BaAgSi2 (space group Cmcm) by r2SCAN => real permittivity ε′ at 633 nm 2.1, imaginary part of the relative permittivity at 633 nm 13
monoclinic TaSb$_{2}$ (20$\bar{1}$) deposited on cubic Cu (111), coincidence cell 2 by r2SCAN+rVV10 => W$_{sep}$ 2.17 J m-2, smallest cross-interface atomic separation 2.47 Å, work function difference (TaSb$_{2}$ minus Cu) 0.0351 eV
Cu1 Rh5 (space group P$\bar{3}$m1) by PBEsol => D$_{calc}$ 12.09 g/cm³, average nearest-neighbour interatomic distance 2.634 Å, cell length a 2.665 Å, c-axis length 12.91 Å, Cu-site bond length averaged over the 12 nearest neighbours 2.636 Å
CuBr3 (space group R-3m) by GFN1-xTB (tight binding) => lowest optical-branch frequency at the BZ center (negative for an imaginary mode) 71.86 cm-1
delafossite CuScO2 (space group R-3m), Er on Cu's site, in the growth that favours it most by r2SCAN with HSE06 band edges => defect formation energy at the valence band maximum (q = +2) 1.17 eV
Au1 Cd1 K1 Se2 (space group P2/c) by PBEsol => computed lowest direct bandgap 2.063 eV
Al6 Pd1 Zr2 (space group P$\bar{3}$m1) by r2SCAN (remark: metallic, and in good metals electrons carry most of the heat) => B/G ratio 2.06, compressional wave velocity 6.33 km s⁻¹, transverse sound velocity 3.44 km s⁻¹, Debye sound velocity v$_{D}$ 3.83 km s⁻¹, Debye characteristic temperature 443 K, minimum lattice thermal conductivity 1.1 W m-1 K-1
C15 NbCo$_{2}$ (space group Fd$\bar{3}$m), bismuth at the cobalt position (Bi$_{Co}$), on 1 of 16 sublattice sites by PBEsol => substitution energy 2.03 eV
Cr1 Mn5 O8 (space group C2/m) by r2SCAN+U => magnetic moment per atom 0.00 μB/atom
KMgSbTe3 (space group P21/m) by r2SCAN+rVV10 => computed bandgap 1.23 eV
Ag2 Pd6 Pt1 (space group C2/m) by r2SCAN => Pd 4d orbital occupancy per atom 9.3, Pd 4d-band center vs. E$_{F}$ (occupied states) -2.36 eV, Pt 5d orbital occupancy per atom 9.0, Pt 5d-band center vs. E$_{F}$ (occupied states) -2.88 eV, Ag 4d orbital occupancy per atom 9.8, Ag 4d-band center vs. E$_{F}$ (occupied states) -4.23 eV
Au1 Ge4 Pd2 (space group R$\bar{3}$m) by r2SCAN => principal EFG component V$_{zz}$ at the Pd site -1.66 ×10²¹ V/m², quadrupole asymmetry parameter for palladium 0.00, modulus of the palladium nuclear quadrupole coupling e²Qq/h 26.5 MHz, highest NQR transition frequency for Pd 7.96 MHz
Ag1 Ca1 Pd1 Sr1 (space group Amm2) by r2SCAN => principal EFG component V$_{zz}$ at the Ag site 8.35 ×10²¹ V/m², quadrupole asymmetry parameter for silver 0.04
Ba1 N3 Re1 (space group C2/c) by HSE06 => computed bandgap 2.79 eV
S8 Sb3 Ta1 (space group R$\bar{3}$m) by r2SCAN+rVV10 => unscreened free-carrier plasma energy ħω_p 2.94 eV, unscreened plasma energy (minimum over polarisation directions) 0.74 eV, lowest plasmon energy 19.54 eV, solar absorptance of an opaque sample 65 %, VLT (10 nm film) 66 %, width of the energy range where the principal components of Re ε differ in sign 0.30 eV
GaSbO4 (space group C2/m) by r2SCAN => Ga-site bond length averaged over the 6 nearest neighbours 2.005 Å
MgAg2Cu, (110) film, about 11 Å thick by r2SCAN => E$_{vac}$ − E$_{F}$ 4.29 eV
Al1 Dy2 Ni2 (space group Immm) by r2SCAN => modulus of the aluminum nuclear quadrupole coupling e²Qq/h 6.94 MHz, highest NQR transition frequency for Al 1.95 MHz
Co3 Fe8 Mn1 Ni4 (space group P4mm), germanium at the nickel position (Ge$_{Ni}$) (site 4 of 4), 12.5% Ge doping by r2SCAN => density of electronic states g(E) within roughly 0.4 eV on either side of the Fermi level 0.752 states/eV per atom, spin polarization near E$_{F}$ -45.61 %, net spin magnetic moment per cell 63.08 μ_B, max. atomic spin moment m$_{s}$ 2.964 μ_B
Co6 Ni1 Ti5 (space group Immm), external pressure of 4.5 GPa by MS-PBEl => density of electronic states g(E) within roughly 0.4 eV on either side of the Fermi level 0.724 states/eV per atom
Cu2 Rb2 S4 Ti1 (001) (space group P4$_{2}$/mcm), terminated by a half layer of Rb over 2 S, from the bulk band edges by r2SCAN (remark: The ionisation energy lies outside the usual range, so it may be wrong) => surface ionization potential 1.70 eV
Mo6 Se8 Yb1 (11$\bar{2}$0) (space group R$\bar{3}$), terminated by a half layer of Se over a half layer of Se and Mo by r2SCAN => E$_{vac}$ − E$_{F}$ 5.18 eV
Cs1 Hg1 S2 Tl1 (space group P2/c) by r2SCAN+rVV10 => centroid of the occupied Hg 5d PDOS (E$_{VBM}$ = 0) -7.01 eV, S 3p orbital occupancy per atom 4.9, centroid of the occupied S 3p PDOS (E$_{VBM}$ = 0) -1.89 eV
Al16 Pd7 Zr6 (space group Fm$\bar{3}$m) by r2SCAN => shear modulus 90.1 GPa, Young modulus 223 GPa, transverse contraction ratio 0.24, D$_{calc}$ 6.05 g/cm³, inverse volume compressibility 141 GPa, elastic anisotropy (universal index) 0.07
Cs2 I4 In1 Tl1 (space group P2/m) by r2SCAN+rVV10 => average volume per atom 48.6 Å3/atom
Au2 Sr1 Zn3 (space group C2/m) by r2SCAN => imaginary part of the dielectric constant due to interband transitions at 0.5 eV 106, imaginary part of the dielectric constant due to interband transitions at 0.75 eV 81, imaginary part of the dielectric constant due to interband transitions at 1 eV 46, imaginary part of the dielectric constant due to interband transitions at 1.25 eV 33, imaginary part of the dielectric constant due to interband transitions at 1.5 eV 25, imaginary part of the dielectric constant due to interband transitions at 2 eV 14
Co2 I1 Tb2 (space group P6$_{3}$/mmc) by r2SCAN => elastic constant C$_{11}$ 118 GPa, elastic constant C$_{12}$ 56.0 GPa, elastic constant C$_{13}$ 23.3 GPa, elastic constant C$_{33}$ 107 GPa, elastic constant C$_{44}$ 24.5 GPa
SrIn6Ga2 (space group P4/mmm) by r2SCAN (remark: metallic, and in good metals electrons carry most of the heat) => B/G ratio 5.90, compressional wave velocity 2.81 km s⁻¹, transverse sound velocity 1.05 km s⁻¹, Debye sound velocity v$_{D}$ 1.19 km s⁻¹, Debye characteristic temperature 120 K, minimum lattice thermal conductivity 0.31 W m-1 K-1
hexagonal La2O3 (space group P-3m1), vacancy of La next to a vacancy of O by HSE06 (remark: the host may rearrange around v_La–v_O(+1); the host may rearrange around v_La–v_O(0)) => metastable E(0/+) - E$_{VBM}$ 1.93 eV, metastable E$_{CBM}$ - E(0/+) 3.38 eV
As2 Ba1 Cr1 Ni1 (space group I$\bar{4}$m2), external pressure of 4 GPa by optPBE-vdW => density of electronic states g(E) within roughly 0.2 eV on either side of the Fermi level 0.489 states/eV per atom, spin polarization near E$_{F}$ 64.94 %, max. atomic spin moment m$_{s}$ 2.243 μ_B
Bi1 Cs4 Cu6 F22 Sb1 (space group Cm) by HSE06 => formation energy -2.25 eV per atom
Co2 La1 Y1 (space group Pmc2$_{1}$) by r2SCAN => ρ × λ (worst axis) 69.6 ×10⁻¹⁶ Ω m²